Simulation summary

Calculations on rhombohedral Ca2N (space group R-3m, #166) with r2SCAN yield a cell volume (hexagonal axes) of 215.6 Å³, a number of atoms in the cell of 9 and a volume per atom of 23.95 Å³.
With r2SCAN, we obtain for MgZn3O4 (space group Pmmm) a cell volume of 77.28 Å³ and a number of formula units Z of 1.
Calculations on orthorhombic Tb3Cu4Sn4 (space group Immm, #71) with r2SCAN yield a cell volume (Z = 2) of 452.5 Å³.
With PET-OMat-S+D3(BJ) (machine-learned potential), we obtain for monoclinic Bi2TeSe2 (space group C2/m, #12) a cell volume of 602.2 Å³ and a number of atoms in the cell of 20.
With LDA, we obtain for Ni2AuSn (space group P4/mmm) a cell volume of 55.61 Å³, a number of atoms in the cell of 4 and a volume per atom of 13.90 Å³.
With SevenNet-l3i5 (machine-learned potential), we obtain for orthorhombic Ca8Zn6AlCd (space group Cmmm, #65) a cell volume (32 atoms) of 821.4 Å³ and a volume per atom of 25.67 Å³.
With PET-OMat-S (machine-learned potential), we obtain for tetragonal Ta3W2 (space group I4/mmm, #139) a cell volume of 173.1 Å³ and a number of atoms in the cell of 10.
With r2SCAN, we obtain for rhombohedral Zr2Ta3Ir (space group R-3m, #166) a cell volume (hexagonal axes, 18 atoms) of 348.4 Å³.
Calculations on orthorhombic ThGe (space group Cmcm, #63) with r2SCAN yield a cell volume (Z = 4) of 208.6 Å³.
Calculations on HfSSe (space group P21/m) with PBE+D3(BJ) yield a cell volume of 138.2 Å³ and a number of formula units Z of 2.
With r2SCAN, we obtain for rhombohedral In5Al3As4Sb4 (space group R3m, #160) a cell volume (hexagonal axes) of 1420 Å³ and a number of formula units Z of 3.
Calculations on monoclinic Tl2Pb2Te3 (space group C2/c, #15) with r2SCAN+rVV10 yield a cell volume of 1019 Å³ and a number of formula units Z of 4.